First-principles data

SiO₂(001) [P4₁2₁2] on a cubic CaTe(100) substrate by r2SCAN+rVV10 -> minimum distance across the interface d_min 2.22 Å